Computed values

| crystal | symmetry | system | theory | result |
|---|---|---|---|---|
| MgTe | #166 | (0001) plane strained biaxially by +0.5% | r2SCAN+D3(BJ) | lowest optical-branch frequency at the BZ center (negative for an imaginary mode) 63.31 cm-1 |
| Cu$_2$CdSiS$_4$ | #7 | same cell size and shape as Cu$_2$ZnSiS$_4$ | DFT-r2SCAN | lowest optical-branch frequency at the BZ center (negative for an imaginary mode) 49.35 cm-1 |
| Cu$_7$Si | #225 | - | DFT (LDA) | lowest optical-branch frequency at the BZ center (negative for an imaginary mode) 98.03 cm-1 |
| Zr$_3$N$_2$S | #194 | - | MACE-MPA-0 (machine-learned potential) | lowest optical-branch frequency at the BZ center (negative for an imaginary mode) 74.20 cm-1 |
| In$_2$S$_2$Te | #160 | - | DFT (LDA) | lowest optical-branch frequency at the BZ center (negative for an imaginary mode) 47.18 cm-1 |
| inverse perovskite LiBaH$_3$ | - | - | DFT-PBEsol | lowest optical-branch frequency at the BZ center (negative for an imaginary mode) 292.1 cm-1; direction-averaged optical dielectric constant 5.321; zero-frequency electronic refractive index (directional average) 2.307; Δn (n$_e$ − n$_o$) 0.000 |
| K2BaCdBiSb | I212121 | - | DFT-PBEsol | lowest optical-branch frequency at the BZ center (negative for an imaginary mode) 28.52 cm-1 |
| Y2Cu2Ga | Cmmm | - | DFT-r2SCAN | lowest optical-branch frequency at the BZ center (negative for an imaginary mode) 89.48 cm-1 |
| KAgC$_2$ | #123 | (110) plane strained biaxially by -1.5% | DFT-PBEsol | lowest optical-branch frequency at the BZ center (negative for an imaginary mode) 63.43 cm-1 |
| SrCu | #63 | - | SevenNet-0 (machine-learned potential) | lowest optical-branch frequency at the BZ center (negative for an imaginary mode) 78.92 cm-1 |
| SrMnTeO$_6$ | #149 | - | DFT-HSE06 | lowest optical-branch frequency at the BZ center (negative for an imaginary mode) 123.9 cm-1 |
| Na$_2$PbSnCl$_6$ | #146 | - | PBEsol+D3 | lowest optical-branch frequency at the BZ center (negative for an imaginary mode) 49.36 cm-1 |